Computed values

According to MACE-MPA-0 (machine-learned potential), O₂PbS₂Sr₂ (C2/m) has a conventional cell volume (14 atoms) of 305.1 Å³.

According to r2SCAN, Pd3Ge (I-4) has a cell volume V (Z = 8) of 481.9 Å³ and a volume per atom of 15.06 Å³.

According to MACE-MPA-0 (machine-learned potential), the scandium gallium nitride ScGa₃N₄ (P-6m2) has a unit cell volume of 93.96 Å³ and a number of formula units Z of 1.

At the r2SCAN+rVV10 level, w-indium nitride shows a cell volume V (4 atoms) of 62.09 Å³.

According to PBEsol, Zn3Sn2Se5 (I4/mmm) has a cell volume (20 atoms) of 433.4 Å³.

According to r2SCAN, the scandium cobalt germanide ScCo₆Ge₆ (P6/mmm) has a volume of the unit cell (Z = 1) of 166.5 Å³.

According to sX-LDA, SrPdP6 (C2/m) has a unit cell volume of 323.9 Å³, a number of formula units Z of 2 and a volume per atom of 20.25 Å³.

At the PBE level, the rhodium nickel zinc carbide RhNi₂Zn₂C₂ (Pbam) shows a unit-cell volume (14 atoms) of 166.7 Å³ and a volume per atom of 11.91 Å³.

At the r2SCAN level, intermetallic Mg₄PdAu₂ (R-3m) shows a unit cell volume (hexagonal axes) of 390.2 Å³ and a number of formula units Z of 3.

According to r2SCANh, Cs3In2I7 (C2/m) has a unit cell volume of 1387 Å³ and a number of atoms in the cell of 24.

At the PBE+D3(BJ) level, MnSnH3 (Cmcm) shows a volume of the conventional unit cell (20 atoms) of 179.9 Å³.

According to HSE06+D3, Bi4MgTe7 (P-3m1) has a unit cell volume of 373.2 Å³ and a number of atoms in the cell of 12.

According to HSE06, Cs₄O₄STe (Pmc2₁) has a unit-cell volume of 612.4 Å³ and a number of formula units Z of 2.

According to PET-OMAD-S (machine-learned potential), intermetallic GaAl (R-3m) has a unit cell volume (hexagonal axes) of 100.0 Å³, a number of formula units Z of 3 and a volume per atom of 16.67 Å³.

At the r2SCAN level, the tantalum ruthenium nitride Ta₂RuN (P-6m2) shows a volume of the unit cell (4 atoms) of 54.05 Å³.

At the SevenNet-l3i5+D3(BJ) (machine-learned potential) level, C9H4BrN3S2 (P21/c) (remark: doubtful: it relaxed to a cell whose proportions differ from the given one's by over 8%) shows a volume of the unit cell (Z = 4) of 951.1 Å³ and a volume per atom of 12.51 Å³.

At the PBEsol level, Ag₂HgS₄Si (Pmn2₁) shows a unit cell volume (Z = 2) of 347.5 Å³.

According to PET-OMAD-S (machine-learned potential), C₅HfMo₂Si₂ (P3m1) has a conventional cell volume (10 atoms) of 123.7 Å³ and a volume per atom of 12.37 Å³.

At the r2SCAN+rVV10 level, BaAs2P (C2/m) shows a cell volume of 426.7 Å³ and a number of atoms in the cell of 16.

At the PBEsol level, Mg3Al (Pm-3m) shows a cell volume of 82.51 Å³ and a number of atoms in the cell of 4.

According to PBEsol, intermetallic CaLa₂Ni₂ (Cmmm) has a conventional cell volume of 254.0 Å³ and a number of formula units Z of 2.

According to r2SCAN, Co₄Ga₃LiNi₄O₁₆ (P-4m2) has a conventional cell volume of 265.4 Å³ and a number of atoms in the cell of 28.

According to PET-OMat-S (machine-learned potential), intermetallic Mg₃TiPd₄ (P4/mmm) has a unit-cell volume (8 atoms) of 129.8 Å³.

At the PET-OMat-S (machine-learned potential) level, V2Ni3PtSi6 (Fmm2) shows a unit-cell volume of 682.5 Å³ and a number of formula units Z of 4.